DFT results

r²SCAN predicts that Ba₂HgTeO₆ (space group C2/m, monoclinic) has a volume of the unit cell (20 atoms) of 307.4 Å³.
r²SCAN gives BaRe2O6 (space group Pbam) a volume of the unit cell of 241.4 Å³ and a number of formula units Z of 2.
r²SCAN predicts that MgAl₃O (magnesium aluminum oxide) (space group P4/nmm, tetragonal) has a volume of the unit cell (Z = 8) of 548.4 Å³.
GGA-PBEsol gives CaMgSi (calcium magnesium silicide) (space group Pnma, orthorhombic) a volume of the unit cell (12 atoms) of 267.6 Å³ and a volume per atom of 22.30 Å³.
GGA-PBEsol gives Ni₅Co₂SiGe₃ (space group P3m1, trigonal) a volume of the unit cell of 129.7 Å³ and a number of formula units Z of 1.
GGA-PBEsol predicts that Cu2SiP2 (space group I-42d) has a volume of the unit cell of 307.1 Å³ and a number of atoms in the cell of 20.
GFN1-xTB (tight binding) gives SnSi₃C₄ (space group Amm2, orthorhombic) a volume of the unit cell of 186.9 Å³, a number of formula units Z of 2 and a volume per atom of 11.68 Å³.
PBEsol+D3(BJ) gives ZnIn₃AsSe₄ (space group P1, triclinic) a volume of the unit cell of 230.5 Å³, a number of atoms in the cell of 9 and a volume per atom of 25.61 Å³.
r2SCAN+rVV10 gives α-zirconium (space group P6₃/mmc, hexagonal) a volume of the unit cell (2 atoms) of 46.54 Å³ and a volume per atom of 23.27 Å³.
r²SCAN predicts that Pb₆Sn(CO₃)₇ (space group R3, rhombohedral) has a volume of the unit cell (hexagonal axes) of 1383 Å³ and a number of atoms in the cell of 105.
r2SCAN+rVV10 gives Ti5Ni6Cu (space group Immm) a volume of the unit cell (24 atoms) of 308.9 Å³ and a volume per atom of 12.87 Å³.
GGA-PBEsol gives MgAg₂SiS₄ (space group I4̄2m, tetragonal) a volume of the unit cell of 337.4 Å³, a number of atoms in the cell of 16 and a volume per atom of 21.09 Å³.
PET-MAD-S 1.6 (machine-learned potential) predicts that Na₂BeGeSeS₃ (space group P1, triclinic) has a volume of the unit cell of 172.2 Å³, a number of atoms in the cell of 8 and a volume per atom of 21.53 Å³.
rev-vdW-DF2 gives WPt₂S₃Se₃ (space group Cm, monoclinic) a volume of the unit cell of 354.2 Å³ and a number of atoms in the cell of 18.
r2SCAN+U predicts that CsFeScF₆ (cesium iron scandium fluoride) (space group C2, monoclinic) has a volume of the unit cell of 344.5 Å³ and a number of atoms in the cell of 18.
EAM (force field) predicts that intermetallic PtNi₂ (space group P3̄m1, trigonal) has a volume of the unit cell of 36.11 Å³ and a number of atoms in the cell of 3.
r²SCAN predicts that Mg₂TaAlB₈ (magnesium tantalum aluminum boride) (space group P6/mmm, hexagonal) has a volume of the unit cell of 109.6 Å³, a number of formula units Z of 1 and a volume per atom of 9.130 Å³.
r²SCAN gives YAlGe (yttrium aluminum germanide) (space group Cmcm, orthorhombic) a volume of the unit cell (12 atoms) of 243.2 Å³.
HSE gives Ba₂ZrTiO₆ (barium zirconium titanium oxide) (space group R3̄m, rhombohedral) a volume of the unit cell (hexagonal axes, 60 atoms) of 817.2 Å³ and a volume per atom of 13.62 Å³.
r2SCAN+rVV10 predicts that LaNdMn₂As₂Te₂ (space group Pmm2, orthorhombic) has a volume of the unit cell (8 atoms) of 215.5 Å³ and a volume per atom of 26.94 Å³.
r²SCAN predicts that In₃As₂Sb (space group P2/m, monoclinic) has a volume of the unit cell of 298.1 Å³ and a number of formula units Z of 2.
GGA-PBEsol gives intermetallic VNi₅ (space group C2/m, monoclinic) a volume of the unit cell of 127.3 Å³, a number of formula units Z of 2 and a volume per atom of 10.61 Å³.
r²SCAN gives Al₂SiO₅ (space group C2/m, monoclinic) a volume of the unit cell of 145.9 Å³ and a number of atoms in the cell of 16.
r²SCAN predicts that intermetallic CaCu₄Ga₈ (space group I4/mmm, tetragonal) has a volume of the unit cell (26 atoms) of 398.8 Å³ and a volume per atom of 15.34 Å³.
SevenNet-l3i5 (machine-learned potential) gives Tl2SnCl6 (space group Fm-3m) a volume of the unit cell (36 atoms) of 1084 Å³.
CHGNet 0.3.0 (machine-learned potential) predicts that cubic barium cerate has a volume of the unit cell (Z = 1) of 89.36 Å³ and a volume per atom of 17.87 Å³.
GGA-PBE predicts that HfMoN₂ (hafnium molybdenum nitride) (space group P3̄m1, trigonal) has a volume of the unit cell of 44.01 Å³ and a number of formula units Z of 1.
GGA-PBEsol predicts that ordered Mg₀.₈Zn₀.₂O (space group I4/m, tetragonal) has a volume of the unit cell (20 atoms) of 188.5 Å³ and a volume per atom of 9.423 Å³.
GGA-PBEsol gives ThCr2Si2-type SmIr₂Si₂ a volume of the unit cell of 164.7 Å³ and a number of atoms in the cell of 10.
DFT-LDA gives Cd2SSe (space group Pmc21) a volume of the unit cell of 207.5 Å³, a number of formula units Z of 2 and a volume per atom of 25.93 Å³.
Stillinger-Weber (force field) predicts that Hg₈S₄Te₃Se (space group P3m1, trigonal) has a volume of the unit cell of 453.9 Å³ and a number of formula units Z of 1.
PET-MAD-S 1.6 (machine-learned potential) predicts that Ba5AgZn4 (space group P4/mmm) has a volume of the unit cell (Z = 1) of 336.7 Å³.